| Formula | Symmetry | Case | Functional | Result | experiment |
|---|---|---|---|---|---|
| Na2(OH)I | No. 139 | - | DFT-PBE | calculated density 2.08 g cm⁻³; energy above the convex hull of competing phases 26 meV per atom; E_coh per atom 3.05 eV per atom | - |
| rubidium neodymium telluride (RbNdTe2) | No. 166 | - | DFT (r2SCAN) | calculated density 5.05 g cm⁻³; energy above the convex hull of competing phases -146 meV per atom | - |
| barium bismuth iodide (BaBiI) | No. 129 | - | r2SCAN+rVV10 | calculated density 6.76 g cm⁻³; energy above the convex hull of competing phases 12 meV per atom; E_coh per atom 3.54 eV per atom; density of states at the Fermi level 0.14 per eV per atom | - |
| K-Pd-Bi compound K2PdBi2 | No. 63 | - | DFT-PBE | calculated density 5.86 g cm⁻³; energy above the convex hull of competing phases 83 meV per atom; E_coh per atom 2.41 eV per atom; density of states at the Fermi level 0.61 per eV per atom | - |
| Th-U-Au compound ThUAu4 | No. 191 | - | DFT (r2SCAN) | calculated density 15.67 g cm⁻³; energy above the convex hull of competing phases 2 meV per atom; E_coh per atom 4.81 eV per atom; density of states at the Fermi level 0.73 per eV per atom | - |
| rhodium iridium boride (RhIr3B) | No. 156 | - | DFT (r2SCAN) | calculated density 18.10 g cm⁻³; energy above the convex hull of competing phases 72 meV per atom; E_coh per atom 6.70 eV per atom; density of states at the Fermi level 0.71 per eV per atom | - |
| pyroxene SrCoGe2O6 | - | - | r2SCAN+U | calculated density 5.10 g cm⁻³; energy above the convex hull of competing phases -6 meV per atom | - |
| LaAlSiH | No. 129 | - | DFT (r2SCAN) | calculated density 4.60 g cm⁻³; energy above the convex hull of competing phases 30 meV per atom; E_coh per atom 4.21 eV per atom; density of states at the Fermi level 0.35 per eV per atom | - |
| dysprosium iron oxide (DyFe15O24) | No. 160 | - | r2SCAN+U | calculated density 5.16 g cm⁻³ | - |
| Gd2CoMnO6 | P21/c | - | DFT-PBE | calculated density 7.68 g cm⁻³; energy above the convex hull of competing phases 15 meV per atom; E_coh per atom 5.93 eV per atom | - |
| Zr9Ni11 | I4/m | - | DFT (r2SCAN) | calculated density 7.68 g cm⁻³; energy above the convex hull of competing phases 89 meV per atom; E_coh per atom 5.48 eV per atom; density of states at the Fermi level 0.58 per eV per atom | - |
| Y6Co2Sn | Immm | - | DFT (r2SCAN) | calculated density 5.51 g cm⁻³; energy above the convex hull of competing phases 32 meV per atom; E_coh per atom 4.44 eV per atom; density of states at the Fermi level 0.54 per eV per atom | - |
| RuSbS | P21/c | - | DFT-PBE | calculated density 7.51 g cm⁻³; energy above the convex hull of competing phases -50 meV per atom; E_coh per atom 4.61 eV per atom | density 7.76 g/cm³ (arsenopyrite type, 298 K, X-ray density) |
| zinc indium sulfide (Zn2In2S5) | No. 160 | - | r2SCAN+rVV10 | calculated density 4.41 g cm⁻³; energy above the convex hull of competing phases 80 meV per atom; E_coh per atom 3.46 eV per atom | - |
| NaAs4O6Br | No. 162 | - | r2SCAN+rVV10 | calculated density 4.15 g cm⁻³; energy above the convex hull of competing phases 32 meV per atom; E_coh per atom 4.03 eV per atom | - |
| RbFeIO6 | No. 5 | - | r2SCAN+U | calculated density 4.19 g cm⁻³; energy above the convex hull of competing phases 52 meV per atom | - |
| lithium beryllium antimonide (LiBeSb) | No. 186 | - | DFT-PBE | calculated density 4.50 g cm⁻³; energy above the convex hull of competing phases 38 meV per atom; E_coh per atom 2.93 eV per atom | - |
| SnP2Se6 | No. 5 | - | r2SCAN+rVV10 | calculated density 4.56 g cm⁻³; energy above the convex hull of competing phases -45 meV per atom; E_coh per atom 3.21 eV per atom | - |
| AgScB4S8 | C2 | - | DFT (r2SCAN) | calculated density 3.20 g cm⁻³; E_coh per atom 4.61 eV per atom | - |
| lithium osmium beryllium silicide (LiOs2Be7Si2) | No. 8 | - | DFT (r2SCAN) | calculated density 7.35 g cm⁻³; energy above the convex hull of competing phases 85 meV per atom; E_coh per atom 4.75 eV per atom; density of states at the Fermi level 0.31 per eV per atom | - |
| Hg-Pb compound HgPb2 | No. 139 | - | DFT (LDA) | calculated density 12.84 g cm⁻³; density of states at the Fermi level 0.39 per eV per atom | HgPb2 (body-centred tetragonal, I4/mmm): density 12.1 g/cm³ (X-ray density) |
| α-Li2O | - | -1% biaxial strain in the (001) plane | DFT-PBEsol | calculated density 2.108 g cm⁻³; mean nearest-neighbor separation 1.970 Å; smallest first-neighbour distance of lithium 1.970 Å; longest Li bond length in the first coordination shell 1.970 Å; strain perpendicular to the (001) plane 0.201 % | unstrained Li2O (Fm-3m): density 2 g/cm³ (293 K) |
| titanium copper boride (TiCuB) | No. 62 | - | DFT (r2SCAN) | calculated density 6.29 g cm⁻³; energy above the convex hull of competing phases 194 meV per atom; E_coh per atom 5.35 eV per atom; density of states at the Fermi level 0.15 per eV per atom | - |
| Na5As2H | No. 99 | - | DFT (r2SCAN) | calculated density 2.50 g cm⁻³; energy above the convex hull of competing phases 21 meV per atom; E_coh per atom 2.16 eV per atom | - |
| BiSiTe3 | No. 148 | - | r2SCAN+D4 | calculated density 6.05 g cm⁻³; energy above the convex hull of competing phases -52 meV per atom | - |
| Cs2Ba2NH3 | No. 166 | - | r2SCAN+rVV10 | calculated density 4.43 g cm⁻³; energy above the convex hull of competing phases 56 meV per atom; E_coh per atom 2.71 eV per atom | - |
| Na2Ba2OTe2 | No. 129 | - | r2SCAN+rVV10 | calculated density 4.49 g cm⁻³; energy above the convex hull of competing phases 29 meV per atom; E_coh per atom 3.97 eV per atom | - |
| Th-Pt-Cu-Sn compound Th2PtCu3Sn4 | No. 115 | - | DFT-PBE | calculated density 10.16 g cm⁻³; energy above the convex hull of competing phases 52 meV per atom; E_coh per atom 4.58 eV per atom; density of states at the Fermi level 0.41 per eV per atom | - |
| Rh4Zn2TlSn | P4/mmm | - | DFT (r2SCAN) | calculated density 11.83 g cm⁻³; E_coh per atom 4.13 eV per atom; density of states at the Fermi level 0.167 per eV per atom | - |
| La-Pt-Au compound LaPt2Au3 | No. 191 | no spin | DFT (r2SCAN) | calculated density 15.51 g cm⁻³; E_coh per atom 4.89 eV per atom; density of states at the Fermi level 0.217 per eV per atom | - |
| barium gold arsenide (BaAu2As4) | No. 139 | no spin | DFT (r2SCAN) | calculated density 7.62 g cm⁻³; E_coh per atom 3.24 eV per atom; density of states at the Fermi level 0.316 per eV per atom | - |
| γ-CsPbI3 | - | - | DFT-PBE | calculated density 4.94 g cm⁻³; energy above the convex hull of competing phases -9 meV per atom; E_coh per atom 2.57 eV per atom | - |